DFT results

ZrAu₂Al (Fm3̄m, #225)
functional: r²SCAN
unit cell volume: 288.9 Å³
number of formula units Z: 4

ZrTiC (C2/m, #12)
functional: GGA-PBEsol
volume of the unit cell: 177.8 Å³
number of atoms in the cell: 12
volume per atom: 14.82 Å³

Rb₂Na₂HgAs₂ (R3̄m, #166)
functional: PBEsol+SOC
unit-cell volume (hexagonal axes, Z = 3): 731.8 Å³
volume per atom: 34.85 Å³

MgZn₅Se₆ (P3m1, #156)
functional: r²SCAN
unit cell volume (Z = 1): 279.9 Å³

Sb₂SnTe₅ (P1, #1)
functional: HSE06+D3
cell volume (8 atoms): 318.3 Å³

Ag₂As₂S₃Te₂Se (Cm, #8)
functional: PET-OMat-S (machine-learned potential)
volume of the unit cell (20 atoms): 564.9 Å³

Sc2O (I41/amd)
functional: r²SCAN
unit cell volume: 186.6 Å³
number of atoms in the cell: 12
volume per atom: 15.55 Å³

ScV₂B₆ (P6/mmm, #191)
functional: r²SCAN-L
volume of the unit cell (9 atoms): 75.95 Å³

Ag₈GeS₆ (Pna2₁, #33)
functional: GGA-PBE
remark: it relaxed far from the starting structure
conventional cell volume (Z = 4): 1251 Å³
volume per atom: 20.85 Å³

theta-Ni₂Si
functional: GGA-PBEsol
volume of the conventional unit cell: 63.77 Å³
number of formula units Z: 2
volume per atom: 10.63 Å³

MgNiZnAl (F4̄3m, #216)
functional: r²SCAN
unit cell volume: 222.4 Å³
number of atoms in the cell: 16
volume per atom: 13.90 Å³

HgScF₄ (R3̄m, #166)
functional: r²SCAN
cell volume (hexagonal axes): 254.4 Å³
number of formula units Z: 3

Ca₃Zr₂O₇ (Cmc2₁, #36)
functional: r²SCAN+rVV10
volume of the unit cell: 641.8 Å³
number of atoms in the cell: 48

Sn₂Se₃ (C2/m, #12)
functional: rVV10
cell volume V: 271.6 Å³
number of formula units Z: 2

Na2PdH4 (I4/mmm)
functional: HSE
cell volume (14 atoms): 184.9 Å³
volume per atom: 13.21 Å³

TlGa₃Al₄ (R3̄m, #166)
functional: GGA-PBEsol
cell volume V (hexagonal axes, Z = 3): 441.3 Å³